First-principles data

Sc6 Se2 Te7 (C2/m)
functional: PET-OMat-S+D3(BJ) (machine-learned potential)
cell volume: 830.5 Å³
number of formula units Z: 2

CaMgCu4Si2Se6Te2 (Cm)
functional: PET-OMat-S (machine-learned potential)
cell volume: 778.5 Å³
number of atoms in the cell: 32
volume per atom: 24.33 Å³

Co1 F1 O4 S1 (C2/c)
functional: r2SCAN+U
cell volume: 336.3 Å³
number of atoms in the cell: 28
volume per atom: 12.01 Å³

zinc-blende AlAs (F-43m)
functional: GGA-PBEsol
cell volume: 183.4 Å³
number of formula units Z: 4